First-principles data

r2SCAN+rVV10 run on Ag2GeTe4 [I-42m] finished: ε2 at 0.5 eV excluding the intraband (Drude) term = 38, ε2 at 0.75 eV excluding the intraband (Drude) term = 21, ε2 at 1 eV excluding the intraband (Drude) term = 17, ε2 at 1.25 eV excluding the intraband (Drude) term = 9.4, ε2 at 1.5 eV excluding the intraband (Drude) term = 8.4, ε2 at 2 eV excluding the intraband (Drude) term = 5.3
r2SCAN run on trigonal Sr3MgNb2O9 [P-3m1] finished: closest Nb–O contact distance = 1.91 Å, closest Mg–O contact distance = 2.04 Å, closest Sr–O contact distance = 2.82 Å